Computed values

Task: estimate the r²SCAN result for Al₈Fe₄Ca (I4/mmm).
Answer: smallest cell that fits diamond(001) within 2% 63 Å² and strain at the best simple match to diamond(001) 18.7 %